Simulation summary

r2SCAN with spin–orbit coupling run on Co1 Cu1 Ni1 Ti1 in F-43m finished: orbital moments (spins along c, Co) = 0.043 μB, orbital moments (spins along c, Ni) = 0.025 μB, orbital moments (spins along a, Co) = 0.042 μB
DFT-HSE06 run on Co1 Ru1 Sc6 in I4/mmm, neutral point defect V_Co, 32-atom cell (remark: doubtful) finished: net spin moment of the cell = 9.279 μB
DFT-r2SCAN run on Ag1 Ba1 F1 S1 in P4/nmm, neutral point defect V_Ag, Ag-rich finished: unrelaxed formation energy = 1.11 eV
DFT-r2SCAN run on Mg2 Pt3 Zr1 in P-3m1 finished: formation energy = -0.97 eV/atom
r2SCAN+rVV10 run on Ba1 Se6 Ta3 in P63/mcm finished: colour CIELAB (L*) = 64, colour CIELAB (a*) = -2, colour CIELAB (b*) = 2, colour CIELAB (C*) = 3
DFT-r2SCAN run on Ca8 Pd1 in Fm-3m finished: net magnetic moment = 0.00 μB/atom
r2SCAN+rVV10 run on La6As5 in C2/m finished: mean Bader basin volume (La) = 26.8 Å³, mean Bader basin volume (As) = 36.1 Å³
r2SCAN+rVV10 run on Au3 Bi4 Sm3 in I-43d, at 600 K finished: frequency below which heat is carried in 100 nm grains (50%) = 28 cm-1, frequency below which heat is carried in 100 nm grains (90%) = 74 cm-1